Simulation summary

With DFT-r2SCAN, we obtain for X2-scandium monosilicate (C2/c) a rms displacement along one axis at 0 K (Sc) of 0.042 Å, a rms displacement along one axis at 0 K (Si) of 0.040 Å and a rms displacement along one axis at 0 K (O) of 0.056 Å.

Calculations on Ba2UTaS6 (R-3m) with r2SCAN+rVV10 yield a net moment of 0.0 μB per atom.

With DFT-r2SCAN, we obtain for Hg2Mg4S3Se3 (P3m1) an energy of formation of -1.1 eV per atom.

With DFT-r2SCAN, we obtain for Y2FeIr4B4 (Fmmm) an electrons per atom (filled shells, Y 4d) of 2.0, a band centre from the Fermi level (filled shells, Y 4d) of -3.23 eV, an electrons per atom (filled shells, Fe 3d) of 6.9, a band centre from the Fermi level (filled shells, Fe 3d) of -1.61 eV, an electrons per atom (filled shells, Ir 5d) of 7.8 and a band centre from the Fermi level (filled shells, Ir 5d) of -3.88 eV.

With r2SCAN+rVV10, we obtain for Rb3NaSe2 (Ibam) a mean Bader charge (Rb) of 0.76 e, a mean Bader charge (Na) of 0.82 e and a mean Bader charge (Se) of -1.55 e.

Calculations on CH6F6N3P (R-3m) with HSE06+BSE yield a binding energy of the lowest direct exciton of 2.123 eV, an energy of the lowest bright exciton of 5.078 eV and a refractive index at 589 nm with excitons of 1.524.

Calculations on CeUO4 (R-3m) with r2SCAN+U yield an energy of formation of -3.8 eV per atom.

With r2SCAN+U+rVV10, we obtain for C4H8K2N4NiO10 (P21/c) an elastic constant (C44) of 19.8 GPa, an elastic constant (C55) of 18.5 GPa, an elastic constant (C66) of 13.5 GPa, an elastic constant (C15) of -2.1 GPa, an elastic constant (C25) of 2.2 GPa and an elastic constant (C35) of -13.5 GPa.

Calculations on La2Ir4Ga3Sn (P-4m2) with DFT-r2SCAN yield a nearest neighbours (Ir–Ga) of 2.49 Å, a nearest neighbours (Ir–Sn) of 2.61 Å and a nearest neighbours (La–Ir) of 3.25 Å.

Calculations on BaSrS2 (P6_3/mmc) with r2SCAN + SOC yield a valence spin splitting of 0.00 meV, a valence spin splitting coefficient α of 0.00 eV Å, a conduction spin splitting of 0.00 meV and a conduction spin splitting coefficient α of 0.00 eV Å.

Calculations on Ca7SeBr12 (R-3) with r2SCAN+rVV10 yield an electron mass (in the ab plane) of 0.78 m_e and an electron mass (along c) of 0.91 m_e.

Calculations on MgHf2Pd3 (P-3m1) with DFT-r2SCAN yield an energy of formation of -0.7 eV per atom.

Calculations on a substitutional Mg impurity at the Ga site in Ga7AlSb8 (F-43m) (site 24g at 0.0 0.25 0.25) with r2SCAN+rVV10 with HSE06 band edges yield a transition level above valence band (0/-1) of 0.02 eV and a transition level below conduction band (0/-1) of 0.91 eV.

With HISS+SOC, we obtain for Hg3Zn5S6Te2 (P3m1) a calculated smallest direct gap of 0.665 eV and a hole mass (harmonic mean over directions) of 0.287 m_e.

With DFT-r2SCAN, we obtain for L21 Cu2ZnAl a mean Bader charge (Cu) of -0.80 e, a mean Bader charge (Zn) of 0.10 e and a mean Bader charge (Al) of 1.49 e.

Calculations on Y4Au2Zn (R-3m) with DFT-r2SCAN yield a unscreened plasma energy of free electrons of 2.29 eV, a least unscreened plasma energy over polarisations of 2.14 eV, a lowest plasmon of 12.14 eV, a plasmonic quality −ε1/ε2 at 633 nm of 0.44, a sunlight absorbed by an opaque piece of 45 % and a daylight through a 10 nm film of 46 %.

With DFT-r2SCAN, we obtain for Na3Mn2SbS6 (C2/m) an energy above hull of 39 meV/atom, a cohesive energy of 3.49 eV/atom, a density of 3.41 g/cm³ and a formation energy with spin-orbit coupling of -0.992 eV/atom.

With r2SCAN+rVV10, we obtain for C30H18N6 (P-1) an energy above hull of 278 meV/atom, a cohesive energy of 5.48 eV/atom and a density of 1.45 g/cm³.

Calculations on CrRu2Zn2 (I4/mmm) with DFT-r2SCAN yield a net moment of 0.2 μB per atom.

Calculations on MgZn2TeO6 (C2/c) (at 600 K) with DFT-r2SCAN yield a lattice thermal conductivity of 5.5 W/(m K), an isotopically pure lattice thermal conductivity of 5.5 W/(m K), a lattice thermal conductivity in 100 nm grains of 3.6 W/(m K), a lattice thermal diffusivity of 1.6 mm²/s, an isochoric heat capacity of 3.34 MJ/(m³ K) and a heat capacity weighted anharmonic linewidth percent of frequency of 3.2.

With r2SCAN+rVV10, we obtain for (H3O)Ag(HSO4)2 (P21/c) a shear modulus of 12.8 GPa, a Young's modulus of 34.1 GPa, a Poisson ratio of 0.33, a density of 3.09 g/cm³, a hydrostatic bulk modulus of 31.0 GPa and a universal anisotropy index of 0.50.

With r2SCAN+rVV10, we obtain for C24H30O18P6Tb2 (P-1) a mean electron mass of 3.20 electron masses.

Calculations on C3H3Cu3I3N3 (Pnma) with DFT-HSE06 yield a calculated least direct gap of 2.03 eV, a calculated band gap with spin-orbit coupling of 1.82 eV and a calculated least direct gap with spin-orbit coupling of 1.87 eV.

Calculations on ZnSnSb2 (I-42d) (+3.6% biaxial strain in the (001) plane, other dimensions held) with DFT-r2SCAN yield a lowest optical phonon at the zone centre (negative if imaginary) of 54.05 cm⁻¹.

With r2SCAN+U, we obtain for NiPtO3 (R-3) (at 300 K) a lattice thermal conductivity within one 100 nm grain (a) of 14 W/(m K), a lattice thermal conductivity within one 100 nm grain (b) of 14 W/(m K) and a lattice thermal conductivity within one 100 nm grain (c) of 8.4 W/(m K).

With HSE06 + SOC, we obtain for holes in tetragonal platinous sulfide a highest power factor over relaxation time (with a coefficient of at least 100 microvolt per K, 300 K) of 12 ×10¹⁰ W/(m K² s).

With DFT-r2SCAN, we obtain for YScAu2Sn2 (Pm) a mean Bader basin volume (Y) of 16.0 Å³, a mean Bader basin volume (Sc) of 12.2 Å³, a mean Bader basin volume (Au) of 29.2 Å³ and a mean Bader basin volume (Sn) of 28.1 Å³.

With DFT-r2SCAN, we obtain for tristrontium tetraphosphate (Sr3P4O13) (P-1) a highest polar longitudinal frequency of 1280 cm-1.

With DFT-HSE06, we obtain for Zr2N (I4_1/amd) a lowest optical phonon at the zone centre (negative if imaginary) of 165.1 cm⁻¹.

With r2SCAN+rVV10, we obtain for KTlGeTe3 (P-1) a field gradient Vzz (K) of -1.38 ×10²¹ V/m², a field gradient's asymmetry (K) of 0.89, a quadrupole coupling size (K) of 2.02 MHz, a highest NQR line (K) of 1.14 MHz, a field gradient Vzz (Tl) of -7.69 ×10²¹ V/m² and a field gradient's asymmetry (Tl) of 0.37.

Calculations on Cr2ReO6 (P4_2/mnm) with DFT-HSE06 yield an electronic permittivity of 6.76, a refractive index of 2.60, a birefringence of 0.171, a reflectance below the gap of 0.197 and an electronic polarisability of 14.5 Å³ per formula unit.

Calculations on Li2ZrGeS4 (P2/m) with DFT-r2SCAN yield a mean electron mass of 0.60 electron masses.